First-principles data

Sr3Ca6Sn2GeS12 (Pmm2) was studied in AMSET (on r²SCAN's bands), where its photodiode electron mobility μn equals 54.2 cm²/Vs and its μh (photodiode) equals 55.3 cm²/Vs.